Simulation summary

Task: estimate the r2SCAN result for Cr2Pt9Ag in P4/mmm.
Answer: average Bader charge of Cr 1.20 e, average Bader charge of Pt -0.30 e and average Bader charge of Ag 0.32 e